* Ca4Ag4BAs3S12 [R3]: r2SCAN unit-cell volume (hexagonal axes) 1825 Å³, number of formula units Z 3